Calculated properties

1. Mn2Na2PaSe6 (space group No. 12): r2SCAN+rVV10 nearest neighbours (Mn–Se) 2.61 Å, nearest neighbours (Pa–Se) 2.75 Å, nearest neighbours (Na–Se) 2.91 Å
2. Y2PtGa10 (space group I4/mmm): r²SCAN nearest neighbours (Ga–Ga) 2.38 Å, nearest neighbours (Pt–Ga) 2.55 Å, nearest neighbours (Y–Ga) 3.16 Å